Simulation summary

When CaLa₂ZrAs₄ (P2/m) is calculated with r2SCAN+rVV10, the interband part of Im ε(ω) at a photon energy of 0.5 eV is 5.3, the interband part of Im ε(ω) at a photon energy of 0.75 eV is 11, the interband part of Im ε(ω) at a photon energy of 1 eV is 13, the interband part of Im ε(ω) at a photon energy of 1.25 eV is 13, the interband part of Im ε(ω) at a photon energy of 1.5 eV is 12 and the interband part of Im ε(ω) at a photon energy of 2 eV is 12.
When Hf2ZrTa3Ti6 (Cmmm) is calculated with r2SCAN, the formation energy per atom is 0.09 eV atom⁻¹.
We ran r2SCAN+rVV10 on ZnGa2Te3Se (P1) and found that its hull distance is 12 meV per atom, its cohesion energy is 3.08 eV atom⁻¹, its density is 5.55 g/cc and its formation energy per atom including spin-orbit coupling is -0.507 eV atom⁻¹.
We ran r2SCAN on Cd4SeS3 (Pmn21) and found that its modulus of rigidity (G) is 16 GPa and its Young's modulus of elasticity is 45 GPa.
When ZrI₂Br (Ama2) is calculated with r2SCAN+rVV10, the ρλ product along the least favorable axis is 969 ×10⁻¹⁶ Ω m².
When NiPuF6 (R-3) is calculated with r2SCAN+U, the hull distance is 61 meV per atom and the density is 5.88 g/cc.
We ran r2SCAN+U on Zn3Ni4Sb2O12 (C2/c) and found that its closest Zn–O contact distance is 1.90 Å, its closest Sb–O contact distance is 1.96 Å and its closest Ni–O contact distance is 1.99 Å.
When Cs₂ZrO₃ (Cmcm) (at 300 K) is calculated with r2SCAN, the a-axis phonon thermal conductivity κ_ph is 0.76 W/mK, the phonon thermal conductivity along b is 0.99 W/mK and the lattice thermal conductivity along the c axis is 3.3 W/mK.